Ba4CaCu3O9 (space group Pm-3n); r²SCAN; unscreened plasma energy of free electrons 2.36 eV; lowest plasmon 1.40 eV; width of clear window above plasmon 0.00 eV; sunlight absorbed by an opaque piece 76 %; daylight through a 10 nm film 86 %; mean interband ε2 from 800 to 2500 nm 3.2
NiSiAsP₂ (space group Cm); r²SCAN; unscreened plasma energy of free electrons 4.35 eV; least unscreened plasma energy over polarisations 3.56 eV; lowest plasmon 19.65 eV; sunlight absorbed by an opaque piece 52 %; daylight through a 10 nm film 26 %; width of hyperbolic range 0.00 eV
Y4Pd3Al (space group Pmm2); r²SCAN; unscreened plasma energy of free electrons 3.11 eV; least unscreened plasma energy over polarisations 1.96 eV; lowest plasmon 12.11 eV; plasmonic quality −ε1/ε2 at 633 nm 0.27; sunlight absorbed by an opaque piece 40 %; daylight through a 10 nm film 34 %
NiAu₅In₄ (space group C2/m); r²SCAN; unscreened plasma energy of free electrons 5.57 eV; least unscreened plasma energy over polarisations 4.95 eV; lowest plasmon 9.49 eV; plasmonic quality −ε1/ε2 at 633 nm 0.74; sunlight absorbed by an opaque piece 27 %; daylight through a 10 nm film 26 %
CaZr₃Rh₄ (space group R3̄m); r²SCAN; unscreened plasma energy of free electrons 4.48 eV; least unscreened plasma energy over polarisations 4.04 eV; lowest plasmon 11.44 eV; plasmonic quality −ε1/ε2 at 633 nm 0.00; sunlight absorbed by an opaque piece 45 %; daylight through a 10 nm film 33 %
PtZnBi (space group F4̄3m); r²SCAN; unscreened plasma energy of free electrons 6.20 eV; lowest plasmon 13.79 eV; sunlight absorbed by an opaque piece 39 %; daylight through a 10 nm film 23 %; mean interband ε2 from 800 to 2500 nm 21
ZrNiAs (space group Pnma); r²SCAN; unscreened plasma energy of free electrons 2.73 eV; least unscreened plasma energy over polarisations 2.38 eV; lowest plasmon 19.57 eV; sunlight absorbed by an opaque piece 49 %; daylight through a 10 nm film 24 %; width of hyperbolic range 0.00 eV
Ca₂Zn₂Sn (space group Immm); r²SCAN; unscreened plasma energy of free electrons 4.29 eV; least unscreened plasma energy over polarisations 3.36 eV; lowest plasmon 11.60 eV; plasmonic quality −ε1/ε2 at 633 nm 0.56; sunlight absorbed by an opaque piece 41 %; daylight through a 10 nm film 28 %